HfZrO4 (I-4m2, No. 119) / PBEsol+U / cell volume V 168.7 Å³ / number of atoms in the cell 12
Be2Ti3Ge2 (Immm, No. 71) / r2SCAN meta-GGA / unit cell volume (Z = 2) 194.2 Å³
Lu2LiCl6 (C2/m, No. 12) / r2SCAN meta-GGA / cell volume 436.9 Å³ / number of formula units Z 2 / volume per atom 24.27 Å³
Ga3IrSr4 (Pmm2, No. 25) / r2SCAN meta-GGA / cell volume (Z = 1) 237.3 Å³
P2Te3O11 (P21/c, No. 14) / r2SCAN meta-GGA / conventional cell volume (64 atoms) 903.0 Å³
Al4TeSe2S (P3m1, No. 156) / PBE+D3(BJ) / unit cell volume 201.3 Å³ / number of atoms in the cell 8
YVO4 (I41/amd) / r2SCAN meta-GGA / unit-cell volume 319.4 Å³ / number of atoms in the cell 24
PtHfSi (F-43m, No. 216) / SCAN / unit cell volume (Z = 4) 217.5 Å³ / volume per atom 18.12 Å³
ReMg6O8 (Fm-3m, No. 225) / r2SCAN meta-GGA / unit cell volume 611.4 Å³ / number of atoms in the cell 60 / volume per atom 10.19 Å³
Pt2ZrHfSe4Te4 (C2/m, No. 12) / optB88-vdW / cell volume V 635.1 Å³ / number of formula units Z 2
Ru2TaTi (P4/mmm, No. 123) / PET-MAD-S 1.6 (machine-learned potential) / unit cell volume (Z = 1) 61.03 Å³ / volume per atom 15.26 Å³
HfSi7C8 (Pm, No. 6) / DFT (PBE) / volume of the conventional unit cell (Z = 1) 179.9 Å³
β-SrCN2 (R-3m, No. 166) / vdW-DF3-opt2 / cell volume (hexagonal axes) 203.4 Å³ / number of atoms in the cell 12
Sn4GeC3 (P-43m) / DFT (PBE) / unit cell volume (Z = 1) 154.6 Å³
CaCu2O3 (Pmmn) / HISS / cell volume (Z = 2) 145.9 Å³
MgAsTe2Br (C2/m, No. 12) / GAM / unit cell volume (Z = 4) 696.7 Å³
AlGaAu2Y (P4/nmm, No. 129) / MS-B86bl / volume of the unit cell 195.5 Å³ / number of atoms in the cell 10
Sn2Zn2PSb3 (C2, No. 5) / PET-OMAD-S (machine-learned potential) / conventional cell volume 455.3 Å³ / number of atoms in the cell 16 / volume per atom 28.45 Å³
Zn2Hg2MgTe5 (Imm2, No. 44) / DFT-LDA / cell volume (20 atoms) 620.4 Å³ / volume per atom 31.02 Å³
RhAl (P-6m2) / DFT (PBE) / unit-cell volume 28.68 Å³ / number of formula units Z 1 / volume per atom 14.34 Å³
In4Al4As3PBi4 (Imm2, No. 44) / DFT (PBEsol) / volume of the unit cell 940.5 Å³ / number of atoms in the cell 32
SrLi2SiTe2Se2 (Fmm2, No. 42) / r2SCAN+rVV10 / unit cell volume (Z = 4) 833.0 Å³
Li5SbO5 (C2/m) / PBE0 / unit-cell volume (22 atoms) 211.9 Å³
In2Te3 (P-3m1) / rev-vdW-DF2 / cell volume 157.6 Å³ / number of formula units Z 1 / volume per atom 31.53 Å³